K₄CuP₂S₈ (P1̄) by r2SCAN+rVV10 -> electron mass 2° off the [011̄] direction 9.5 m_0, effective mass of electrons at an angle of 2° to the normal of the (100) plane 50 m_0
Ca₄CoCuAg₂N₂ (I4/mmm) by HSE06 -> formation energy -0.41 eV per atom
ErBi₂O₄Cl (P4/mmm), Va_Cl center by r2SCAN with HSE06 band edges (remark: 4f levels left out) -> transition level ε(+/0) measured from the VBM 2.44 eV, donor ionization energy (+/0) 0.01 eV
Na3YNp2S6 (C2/m) by r2SCAN shifted to the HSE06 gap -> calculated blueshift of the absorption onset from the bandgap 0.23 eV, absorption threshold for vertical transitions at α = 10 μm⁻¹ 2.03 eV, α_dir(589 nm) 11 per μm, ideal solar cell efficiency η (thickness L = 0.5 μm, direct absorption) 23.0 %